Task: estimate the r²SCAN result for hexagonal Zr3Ir2CuAl3 (P-62m).
Answer: unit cell volume 153.5 Å³ and number of formula units Z 1